First-principles data

zinc-blende CdS in F-43m by G0W0 with the Wannier-Mott model (from r²SCAN) (remark: with the binding by the Wannier-Mott model) → calculated optical energy gap from BSE on top of G0W0 2.31 eV, energy of the lowest-lying direct excitonic state at the G₀W₀+BSE level 2.31 eV [experiment: band gap 2.42 eV (sphalerite, 298 K)]
CaAl2SiO4(OH)4 in I41/a by r²SCAN → m_e* (∥ ab) 0.48 mₑ, effective mass of electrons along the crystallographic c axis 0.54 mₑ
Ba3Au3In in C2/m by r²SCAN → total DOS at the Fermi energy calculated with SOC 0.61 per eV per atom
CdI3 in C2 by r²SCAN+rVV10 → energy above the hull (EAH) 34 meV/atom, atomisation energy per atom 1.92 eV atom⁻¹, volumetric mass density 4.99 g/cm3, DFT+SOC formation energy -0.488 eV atom⁻¹
PuI2 in P63mc by r²SCAN+rVV10 → modulus of the Pu atomic spin moment with SO coupling 5.23 μB, total spin magnetic moment with spin-orbit coupling 5.86 μB per formula unit
Fe7(PO4)6 in P-1 by r²SCAN+U → C45 0.5 GPa, C46 1.5 GPa, C56 0.2 GPa
SrAgAl in Pnma by r²SCAN → zz component of the Sr electric-field-gradient tensor in its principal axis system 3.96 ×10²¹ V/m², (V_xx − V_yy)/V_zz at the Sr site 0.05, unsigned quadrupole coupling constant (QCC) of Sr 29.2 MHz, highest nuclear quadrupole resonance frequency of strontium 4.87 MHz, zz component of the Ag electric-field-gradient tensor in its principal axis system 10.9 ×10²¹ V/m², (V_xx − V_yy)/V_zz at the Ag site 0.19
K2TeS4 in C2/m by r²SCAN+rVV10 → modulus of rigidity 14 GPa, Young modulus 36 GPa
TiIrSi in Pnma by r²SCAN → CIELAB lightness L* 76, CIELAB red-green coordinate a* 1, colour coordinate b* 3, colour coordinate C* (CIELAB) 3
C18H6Ca3O12 in R-3, (10-14) surface, ending in O (out of CaO) over HCO (out of H2C4O), half a plane of C4O2, HC3 (out of H2C4O), Ca (out of CaO) and 2 C by r²SCAN+rVV10 → displacement of surface oxygen atoms away from the middle of the slab -0.53 Å
LiMnScF6 in P-31c by r²SCAN+U → enthalpy of formation -3.58 eV atom⁻¹
MgSiO3 post-perovskite in Cmcm, +1% uniaxial strain along [010] by PET-OMat-S+D3(BJ) (machine-learned potential) → strain-induced change in total energy 1.010 meV/atom, uniaxial tensile stress (negative in compression) 3.905 GPa